DFT results

formula, symmetry, system, method, remark, result, lab value
Ba1 Br2 O2 Sr1 Zn1, Cm, -, optB86b-vdW, -, hole mass (harmonic mean over directions) 2.201 m_e, -
F6 Li1 Nb1, R-3, electrons in the conduction band, HSE06+SOC, "The electrons are so heavy that they may hop rather than move in bands, which the calculation assumes", Seebeck coefficient at 300 K (doping 1e+18 per cm³) -860 μV/K; Seebeck coefficient at 300 K (doping 1e+19 per cm³) -662 μV/K; Seebeck coefficient at 300 K (doping 1e+20 per cm³) -463 μV/K; Seebeck coefficient at 300 K (doping 1e+21 per cm³) -265 μV/K, -
Ac3 Bi1 O14 Sn4, R-3m, -, r²SCAN, -, "electrons per atom (filled shells, O 2p) 4.9; band centre from the valence band top (filled shells, O 2p) -1.75 eV", -
Ca1 O3 Ti1, R3c, -, r²SCAN, -, density 3.98 g/cm³; energy above competing phases 10 meV/atom; cohesive energy 6.50 eV/atom, "Ca1 O3 Ti1 (orthorhombic, Pnma): density = 4.1 g/cm³"
Ni3 Pd2 Pt3, C2/m, -, r²SCAN, -, states at Fermi level with spin-orbit coupling 0.78 per eV per atom, -
Au1 Br2 I2 Rb1, P2_1/c, -, r²SCAN+rVV10, -, energy above hull 0.0 meV/atom; cohesive energy 2.51 eV/atom; density 5.40 g/cm³; formation energy with spin-orbit coupling -0.755 eV/atom, -
Cs3 Na1 Te6 U2, C2/m, -, r²SCAN+rVV10, -, "electrons per atom (filled shells, Cs 5p) 6.0; band centre from the Fermi level (filled shells, Cs 5p) -9.18 eV; electrons per atom (filled shells, U 6d) 2.4; electrons per atom (filled shells, U 5f) 2.9; band centre from the Fermi level (filled shells, U 5f) -0.81 eV; electrons per atom (filled shells, Te 5s) 1.7", -
Sc8 Ta1, I4/mmm, "neutral point defect H_{i}, 27-atom cell, Ta-rich", r²SCAN+SOC, doubtful: it includes the strain energy of another functional's geometry, defect formation energy -0.82 eV, -
YbFe6Ga6, Immm, -, r²SCAN, -, bulk modulus 124 GPa, -
Ga1 H1 K1 P1, P3m1, -, PBEsol, -, energy of formation -0.40 eV per atom, -
Au4 Bi1 Ge3 Sr2, P-4m2, -, r²SCAN, -, states at the Fermi level 0.40 per eV per atom, -
Co1 Mn5 Ni1, R3m, -, SG4, -, density of states within about 0.2 eV of the Fermi level 1.469 states/eV per atom, -
Al9 Fe3 Y2, Cmcm, -, r²SCAN, -, mean Bader basin volume (Y) 15.5 Å³; mean Bader basin volume (Fe) 24.4 Å³; mean Bader basin volume (Al) 13.7 Å³, -
Ag1 Cu1 Pd1, C2/m, -, r²SCAN, -, quadrupole coupling size (Cu) 5.98 MHz; highest NQR line (Cu) 3.02 MHz; field gradient Vzz (Ag) 1.22 ×10²¹ V/m²; field gradient's asymmetry (Ag) 0.01, -
(101) Pt4 Ta1 surface, I4/m, 13.3 Å film, r²SCAN, -, density of states within about 0.2 eV of the Fermi level 0.748 states/eV per atom, -
Rh1 Ti5 Zn4, P4/mmm, -, r²SCAN, "metallic, and in good metals electrons carry most of the heat", bulk over shear modulus 3.21; longitudinal sound speed 5.32 km/s; transverse sound speed 2.49 km/s; mean sound speed 2.81 km/s; Debye temperature 338 K; minimum lattice thermal conductivity 0.94 W/(m K), -
Cd1 Cu2 Se2 Sn1 Te2, Fmm2, -, r²SCAN+rVV10, -, shear modulus 20.5 GPa; Young's modulus 54.9 GPa; Poisson ratio 0.34; density 5.95 g/cm³; hydrostatic bulk modulus 56.6 GPa; universal anisotropy index 0.90, -
As4 Ga1 P1 Sb4, R3m, on the lattice of In4GaPAs4, r²SCAN, -, lowest optical phonon at the zone centre (negative if imaginary) -45.15 cm⁻¹, -
EuOH, R-3m, -4.5% biaxial strain in the (0001) plane, PBEsol, -, calculated band gap 0.00 eV, -
TiCuGa2, P4/mmm, -, PBEsol, -, "resistivity times mean free path, ρλ (mean over directions) 13.83 10⁻¹⁶ Ω m²; resistivity times mean free path, ρλ (in the basal plane) 16.52 10⁻¹⁶ Ω m²; resistivity times mean free path, ρλ (along c) 10.42 10⁻¹⁶ Ω m²; Poisson's ratio (Hill average) 0.259; longitudinal speed of sound in a polycrystal 5.598 km/s; transverse speed of sound in a polycrystal 3.190 km/s", -
Li1 Sn2 Te3, P4/mmm, -, r²SCAN+rVV10, -, calculated band gap 0.00 eV, -
Cd3 Se3 Te1 Zn1, Pm, -, evGW0@r²SCAN, -, calculated band gap 1.75 eV, -
Ca1 Ir3 Si2, P6/mmm, -, r²SCAN, -, states at Fermi level with spin-orbit coupling 0.30 per eV per atom; cohesive energy with spin-orbit coupling 5.92 eV/atom, -
B1 RbF, -, -, r²SCAN+D3, -, longitudinal speed of sound 3.61 km/s; transverse speed of sound 1.92 km/s; Debye temperature 220 K, "longitudinal speed of sound = 3.416 km/s (rock salt, 295 K, Hill average of single-crystal constants, ultrasonic pulse), transverse speed of sound = 1.82 km/s (rock salt, polycrystal), Debye temperature = 212 K (NaCl structure, 298 K, from elastic constants, from room-temperature elastic constants)"